Computed values

At the DFT-r2SCAN level, YAg2AsSe4 (P2/m) shows a shear modulus of 21.0 GPa, a Young's modulus of 57.0 GPa, a Poisson ratio of 0.36, a density of 6.31 g/cm³, a hydrostatic bulk modulus of 64.5 GPa and a universal anisotropy index of 0.96.

According to r2SCAN+U, K4CoMo4O15 (P-1) has a field gradient Vzz (Co) of 8.81 ×10²¹ V/m², a field gradient's asymmetry (Co) of 0.17, a quadrupole coupling size (Co) of 89.5 MHz and a highest NQR line (Co) of 19.1 MHz.

According to DFT-r2SCAN, BaCu2Si2O7 (Pnma) (at 600 K) has a lattice thermal conductivity of 2.0 W/(m K), an isotopically pure lattice thermal conductivity of 2.0 W/(m K), a lattice thermal conductivity in 100 nm grains of 1.8 W/(m K), a lattice thermal diffusivity of 0.70 mm²/s, an isochoric heat capacity of 2.83 MJ/(m³ K) and a heat capacity weighted anharmonic linewidth percent of frequency of 3.6.

According to DFT-r2SCAN, Cr2Ni13 (P-1) has an electrons per atom (filled shells, Cr 3d) of 5.1, a band centre from the Fermi level (filled shells, Cr 3d) of -2.43 eV, an electrons per atom (filled shells, Ni 3d) of 8.8 and a band centre from the Fermi level (filled shells, Ni 3d) of -2.26 eV.

At the r2SCAN+rVV10 level, CsNaPaCl6 (P-31c) shows a nearest neighbours (Pa–Cl) of 2.65 Å, a nearest neighbours (Na–Cl) of 2.77 Å and a nearest neighbours (Cs–Cl) of 3.43 Å.

At the r2SCAN + SOC level, RaAuO2 (C2/m) shows a valence spin splitting of 0.00 meV, a valence spin splitting coefficient α of 0.00 eV Å, a conduction spin splitting of 0.00 meV and a conduction spin splitting coefficient α of 0.00 eV Å.

In the lab, As2O5 (P212121) shows a formation enthalpy of -924.9 kJ/mol. According to r2SCAN+rVV10, orthorhombic As2O5 has a formation energy of -1.26 eV/atom.

According to DFT-r2SCAN, Na4Cr3VSe8 (R-3m) has an electron density of states mass of 1.2 m_e, an effective density of conduction states at 300 K of 3.1e+19 per cm³, a distance to the next conduction band of its spin of 1.17 eV, a distance to the conduction bottom of the other spin of 1.10 eV, a hole mass of 3.3 m_e and a hole density of states mass of 3.1 m_e.

According to r2SCAN+rVV10, Tl2Cu2TiTe4 (C222) has an electron mass (along b) of 0.43 m_e, an electron mass (along a) of 0.50 m_e and an electron mass (along c) of 1.4 m_e.

At the PET-OMAD-S+D3(BJ) (machine-learned potential) level, a free-standing 2D crystal of Sb2SSe2 (two layers, turned 180°, Se over Se) shows a binding energy of the two layers of 0.390 J/m².

At the DFT-r2SCAN level, OsAl3 (1 1 1) (P42/mnm) shows a surface energy of 1.76 J/m2.

At the DFT-HSE06 level, Sr2AgF6 (Cmce) shows a computed least direct gap of 3.84 eV.

According to r2SCAN+rVV10, Rb2K3LiI6 (C2/m) has a mean Bader charge (Rb) of 0.81 e, a mean Bader charge (K) of 0.83 e, a mean Bader charge (Li) of 0.93 e and a mean Bader charge (I) of -0.84 e.

At the DFT-PBEsol level, Ta2TiO6 (Cm) shows a volume of 11.3 Å³/atom.

At the DFT-r2SCAN level, Cu2AgIn3 (Cmmm) shows a magnetic moment of 0.00 μB/atom.

At the DFT-r2SCAN level, TiFeAs (P-62m) shows a largest atomic moment of 2.19 μB, a magnetisation of 0.00 T, a size of the spin polarisation at Fermi level of 0.00 % and a lead of parallel spins over the best other order of -84 meV per magnetic atom.

According to r2SCAN+U, ScGeMoO6 (P42nm) (at 600 K) has a median free path (heat carriers) of 14 nm, a median speed (heat carriers) of 4.1 km/s and a median lifetime (heat carriers) of 2.9 ps.

At the r2SCAN+rVV10 level, P63/mmc Dy(10-10) on R-3m SmSI(0001) shows a shortest distance across of 3.03 Å and an interface dipole of -0.26 eV.

At the DFT-r2SCAN level, Ti6PdSb2 (P-62m) shows a formation energy of -0.48 eV/atom.

At the DFT-r2SCAN level, Ti10Sb7 (P-31m) shows a permittivity at 633 nm (ε1) of -0.10 and a permittivity at 633 nm (ε2) of 16.

At the PET-OMAD-S (machine-learned potential) level, Ga2AlN2As (Cm) (on the lattice of Ga2AlN2P) (remark: without LO-TO splitting) shows a highest zone-center phonon of 676 cm-1.

At the DFT-HSE06 level, Al2V4O9 (P-3c1) shows a computed band gap of 2.38 eV.

According to r2SCAN+rVV10, amorphous 43.6MgO·21.2Al2O3·35.2HfO2 (remark: a learned potential made the glass) has a harmonic heat capacity (100 K) of 0.163 J/(g K), a harmonic heat capacity (150 K) of 0.266 J/(g K), a harmonic heat capacity (200 K) of 0.351 J/(g K), a harmonic heat capacity (250 K) of 0.418 J/(g K), a harmonic heat capacity (300 K) of 0.468 J/(g K) and a harmonic heat capacity (400 K) of 0.533 J/(g K).

At the DFT-r2SCAN level, Li8Cu5O10 (Cm) shows a Neel temperature of 40 K, a mean field temperature of 70 K, a Curie Weiss temperature of -48 K, a magnon bandwidth of 46 meV, a fastest magnon speed of 18 km/s and a slowest magnon speed of 3.1 km/s.